Calculated properties

Formula & Space group & Case & Functional & Remark & Result \\
\hline
TiMoAs & P-62m & - & r2SCAN & - & nearest neighbours (Mo–As) 2.47 Å; nearest neighbours (Ti–As) 2.70 Å \\
tetragonal LaMgCuGa₂ & I4̄m2 & - & r2SCAN & - & volume 20 Å³ per atom \\
TiIrCuAl & F-43m & - & r2SCAN & - & elastic constant (C11) 234 GPa; elastic constant (C12) 177 GPa; elastic constant (C44) 108 GPa \\
(110)-oriented monoclinic La₁₁Y₅O₂₄ surface & C2 & top layer LaO₂, then Y₂O, from the bulk band edges & r2SCAN & - & surface electron affinity 1.1 eV \\
rhombohedral Ca₂MnNpO₆ & R3̄ & - & r2SCAN+U shifted to the HSE06 gap & - & calculated onset above band gap 0.19 eV; onset of direct absorption at 10 per μm 2.30 eV; direct absorption at 589 nm 0.00 per μm; efficiency of an ideal solar cell 0.5 μm thick by direct absorption 16.5 % \\
monoclinic Na₂Sn₃Cl₈ & C2/m & - & r2SCAN+rVV10 & - & energy of formation -1.4 eV per atom \\
triclinic PtSi₃As₂ & P1 & - & r2SCAN + SOC & The undoped crystal's own electrons and holes change the coefficient by 10 μV/K or more up to 10¹⁸ per cm³ at 600 K and up to 10¹⁹ at 900 K, and the second set's often at heavier doping and lower temperature too. Those values, of which some even have their sign reversed, hang on the gap, and on giving electrons and holes the same relaxation time. r2SCAN usually makes a gap too narrow. HSE06 gives these bands a gap of 0.76 eV & undoped conductivity over relaxation time (300 K) 9.7e-05 ×10¹⁸ per Ω m s; undoped conductivity over relaxation time (600 K) 0.047 ×10¹⁸ per Ω m s; undoped conductivity over relaxation time (900 K) 0.52 ×10¹⁸ per Ω m s \\
Hf2TiN & Cmmm & - & HISS & - & volume 16 Å³ per atom \\